- cubanite (CuFe2S3) in Pnma: r²SCAN + spin-orbit coupling local orbital moment on Fe for spin quantisation along the c axis 0.043 μ_B, Fe orbital moment for magnetization along the b axis 0.037 μ_B
- tetragonal Ir2VGa in P4/mmm: r²SCAN + spin-orbit coupling Ir orbital moment for magnetization along [1 −1 0] 0.010 μ_B, V orbital moment for magnetization along [1 −1 0] 0.018 μ_B, Ir orbital moment for magnetization along [110] 0.007 μ_B, V orbital moment for magnetization along [110] 0.022 μ_B
- Y3Fe7Cu2 in R-3m: r²SCAN + spin-orbit coupling local orbital moment on Cu for spin quantisation along the c axis 0.010 μ_B, m_orb(Cu) for M ∥ a 0.011 μ_B
- cubic HfMnCo2 in Fm-3m: r²SCAN + spin-orbit coupling m_orb(Hf) for M ∥ a -0.012 μ_B, m_orb(Mn) for M ∥ a 0.010 μ_B, m_orb(Co) for M ∥ a 0.044 μ_B